{"formula": "LaYBi2", "sg": "R-3m", "case": "+1% biaxial strain in the (10-10) plane", "xc": "r2SCAN", "lowest ω_opt(Γ) (< 0 if imaginary) [cm^-1]": 80.36}
{"formula": "Ir5Ni", "sg": "P4/mmm", "xc": "PET-OMat-S (machine-learned potential)", "lowest ω_opt(Γ) (< 0 if imaginary) [cm^-1]": 77.15}
{"formula": "Ca2MgF6", "sg": "No. 139", "xc": "PBEsol", "lowest ω_opt(Γ) (< 0 if imaginary) [cm^-1]": -65.32, "average electronic part of the relative permittivity": 2.341, "directionally averaged long-wavelength refractive index": 1.530, "signed birefringence (nε − nω)": -0.026}
{"formula": "Sn3SiGe4", "sg": "No. 8", "xc": "r2SCAN", "lowest ω_opt(Γ) (< 0 if imaginary) [cm^-1]": 38.81}
{"formula": "K4CdAs2", "sg": "R-3m", "xc": "PBEsol", "lowest ω_opt(Γ) (< 0 if imaginary) [cm^-1]": 37.28, "isotropic average of the lattice thermal conductivity tensor at 300 K [W/(m·K)]": 0.970, "lattice thermal conductivity perpendicular to the c axis at 300 K [W/(m·K)]": 1.024, "κL along the c axis at 300 K [W/(m·K)]": 0.861, "average lattice thermal conductivity of the isotopically pure crystal at 300 K [W/(m·K)]": 0.973}
{"formula": "BaSrAgBi", "sg": "F-43m", "xc": "MACE-MPA-0 (machine-learned potential)", "lowest ω_opt(Γ) (< 0 if imaginary) [cm^-1]": 60.12}
{"formula": "CaGaP", "sg": "No. 129", "xc": "r2SCAN", "lowest ω_opt(Γ) (< 0 if imaginary) [cm^-1]": -46.39}
{"formula": "Ag2CuTaTe4", "sg": "P-42m", "case": "at 6 GPa", "xc": "PBEsol", "lowest ω_opt(Γ) (< 0 if imaginary) [cm^-1]": 31.76}